Task: estimate the r2SCAN+rVV10 result for C₁₆H₂₀MnN₆O₈ (#2).
Answer: formation energy per atom -0.45 eV atom⁻¹

Task: estimate the r2SCAN result for trirutile Ta₂VO₆.
Answer: formation energy per atom -2.98 eV atom⁻¹

Q: What does r2SCAN give for Hf₂ZnB₂ (#65)?
A: The formation energy per atom is -0.76 eV atom⁻¹.

Task: estimate the r2SCAN result for Be2GeON2 (Pmc21).
Answer: formation energy per atom -1.46 eV atom⁻¹

Q: What does HSE06 give for Ag₃CuNi₂Sn₂ (#38) (remark: doubtful: it includes the strain energy of another functional's geometry)?
A: The formation energy per atom is 0.06 eV atom⁻¹.

Q: What does LDA give for Au₄Zn₄Ge (#139)?
A: The formation energy per atom is -0.09 eV atom⁻¹.

Q: What does BEEF-vdW give for MnZn₄Sn (#160) (remark: doubtful: it includes the strain energy of another functional's geometry)?
A: The formation energy per atom is 0.18 eV atom⁻¹.

Q: What does r2SCAN give for ZrTiC (#12)?
A: The formation energy per atom is -0.70 eV atom⁻¹.

Q: What does r2SCAN give for Ti7SiN8 (Fm-3m)?
A: The formation energy per atom is -1.67 eV atom⁻¹.

Q: What does r2SCANh give for BaMg₃SiN₄ (#8)?
A: The formation energy per atom is -1.03 eV atom⁻¹.

Q: What does r2SCAN+rVV10 give for Ca₆RhPt (#38)?
A: The formation energy per atom is -0.43 eV atom⁻¹.

Task: estimate the r2SCAN result for ZrTi₅Pd₆ (#65).
Answer: formation energy per atom -0.54 eV atom⁻¹

Task: estimate the HSE06 result for Ba2ZnS3 (Pnma).
Answer: formation energy per atom -1.87 eV atom⁻¹

Q: What does r2SCAN give for La₃Co₄Ga₄ (#217)?
A: The formation energy per atom is -0.39 eV atom⁻¹.

Q: What does r2SCAN give for Li₂Ba₃B₁₂Se₃ (#115)?
A: The formation energy per atom is -0.81 eV atom⁻¹.

Task: estimate the r2SCAN result for SbO(PO₄) (#19).
Answer: formation energy per atom -1.93 eV atom⁻¹

Task: estimate the MS1 result for Hf₂ZrSe₃Te₃ (#156) (remark: doubtful: it includes the strain energy of another functional's geometry).
Answer: formation energy per atom -1.11 eV atom⁻¹

Q: What does r2SCAN give for Sr2Ir4Ga3Ge (P-4m2)?
A: The formation energy per atom is -0.62 eV atom⁻¹.

Q: What does r2SCAN+rVV10 give for FeScGeSe5 (Cmce)?
A: The formation energy per atom is -0.79 eV atom⁻¹.

Q: What does r2SCAN give for AgCuO2 (P21/c)?
A: The formation energy per atom is -0.49 eV atom⁻¹.

Task: estimate the r2SCAN+rVV10 result for AgBSe2 (C2/m).
Answer: formation energy per atom -0.05 eV atom⁻¹

Q: What does r2SCAN+rVV10 give for SnSb₃Se₆ (#11)?
A: The formation energy per atom is -0.27 eV atom⁻¹.

Task: estimate the r2SCAN result for CuAgCd₁₀ (#123) (periodic 1/1 multilayer).
Answer: formation energy per atom 0.04 eV atom⁻¹

Q: What does r2SCAN give for InGa₂AsPSb (#25) (periodic 1/1 multilayer)?
A: The formation energy per atom is -0.32 eV atom⁻¹.